Computed values

NaCl-type cadmium selenide
functional: DFT-LDA
conventional cell volume: 174.0 Å³
number of formula units Z: 4

CdMnTe2 in Cm, #8
functional: GGA-PBEsol
unit cell volume: 253.7 Å³
number of formula units Z: 2

CdCl2 (cadmium chloride) in Pnnm, #58
functional: r2SCAN+D4
volume of the unit cell (Z = 2): 147.4 Å³
volume per atom: 24.57 Å³

AgBi2SbO6 in Pc, #7
functional: r2SCAN+rVV10
unit-cell volume (Z = 2): 286.8 Å³

Ni3Sn4 in C2/m, #12
functional: r²SCAN
unit cell volume: 248.2 Å³
number of formula units Z: 2

Li2CdGeSe2S2 in P1
functional: MACE-MPA-0 (machine-learned potential)
cell volume V (8 atoms): 191.7 Å³

YTiGe4 in Amm2, #38
functional: r²SCAN
volume of the unit cell: 224.0 Å³
number of atoms in the cell: 12
volume per atom: 18.67 Å³

Y6CoZn5 in Immm, #71
functional: r²SCAN
cell volume V (Z = 2): 530.6 Å³
volume per atom: 22.11 Å³